Calculated properties

Compound; Symmetry; Theory; Remark; Result
monoclinic V2WN; C2/m, No. 12; GGA-PBEsol; -; "cell volume V 92.71 Å³; number of atoms in the cell 8"
orthorhombic Hg2MgTe3; Imm2, No. 44; LDA; -; "unit-cell volume 398.5 Å³; number of atoms in the cell 12"
orthorhombic InNa5O4; Pmmn, No. 59; MACE-MPA-0+D3(BJ) (machine-learned potential); -; conventional cell volume (20 atoms) 307.0 Å³
orthorhombic TaZrSi2; Pmmm, No. 47; PET-OMAD-S (machine-learned potential); -; conventional cell volume (4 atoms) 65.77 Å³
triclinic Si11GeN16; P1, No. 1; r²SCAN; -; "cell volume V 296.3 Å³; number of formula units Z 1; volume per atom 10.58 Å³"
cubic Ag5Sr; F-43m, No. 216; mBEEF; -; cell volume (24 atoms) 509.6 Å³
tetragonal MnBaO2S; P4/mmm, No. 123; RPBE; -; cell volume V (5 atoms) 82.25 Å³
orthorhombic NiOsY2Ge4; Amm2, No. 38; SevenNet-0 (machine-learned potential); doubtful: it relaxed to a cell whose proportions differ from the given one's by over 8%; cell volume V (16 atoms) 300.8 Å³
CsHgPaCl6; P-31c; r²SCAN+rVV10; -; conventional cell volume (Z = 2) 641.5 Å³
TaAl2; Fm-3m; PET-MAD-S 1.6 (machine-learned potential); -; unit cell volume (Z = 4) 240.6 Å³
tetragonal Pb4HgPd; I422, No. 97; AM05; -; "cell volume V 306.8 Å³; number of atoms in the cell 12"
cubic WCoBa2O6; Fm-3m, No. 225; GGA-PBEsol; -; "volume of the unit cell 514.8 Å³; number of atoms in the cell 40"
hexagonal Al2CaP2; P6_3/mmc, No. 194; GGA-PBEsol; -; "unit cell volume (Z = 2) 209.8 Å³; volume per atom 20.98 Å³"
tetragonal Ti2Pb2Ca3SrO12; P-4, No. 81; GGA-PBEsol; -; "volume of the conventional unit cell 252.0 Å³; number of formula units Z 1"
2H-NbS2; P63/mmc; r²SCAN; -; unit cell volume (Z = 2) 123.1 Å³
tetragonal Sr5Ge3; I4/mcm, No. 140; r²SCAN+rVV10; -; cell volume (32 atoms) 1036 Å³
hexagonal Au5Sr; P6/mmm, No. 191; AM05; -; "cell volume 126.4 Å³; number of atoms in the cell 6"
B2 AgSc; -; GGA-PBEsol; -; conventional cell volume (Z = 1) 38.71 Å³
cubic Rh6Y2BC; Fm-3m, No. 225; GGA-PBEsol; -; cell volume (40 atoms) 566.1 Å³
triclinic ZnAgPd2; P-1, No. 2; r²SCAN; -; unit cell volume (Z = 1) 60.54 Å³
monoclinic Bi2Sn8AsP3; Pm, No. 6; r²SCAN+rVV10; -; "unit cell volume 360.6 Å³; number of atoms in the cell 14"
tetragonal Cu2TiZr; P4mm, No. 99; GGA-PBEsol; -; "cell volume 185.0 Å³; number of atoms in the cell 12"
orthorhombic Al5NP4; Imm2, No. 44; GFN1-xTB (tight binding); -; "volume of the unit cell (Z = 2) 390.7 Å³; volume per atom 19.54 Å³"
Cs2MoCl4; P4/mmm; r²SCAN+U+rVV10; -; "conventional cell volume 261.4 Å³; number of formula units Z 1; volume per atom 37.35 Å³"